According to AK13, rhombohedral In7P5As2 (space group R3m) has an average electron effective mass of 0.11 m₀.
According to r2SCAN, triclinic MgAuO2 (space group P-1) has an average electron effective mass of 0.59 m₀.
According to r2SCAN, orthorhombic RbNaSnF6 (space group Pbcn) has an average electron effective mass of 0.69 m₀.
According to r2SCAN, monoclinic Na2MnNpS4 (space group P2/m) has an average electron effective mass of 5.10 m₀.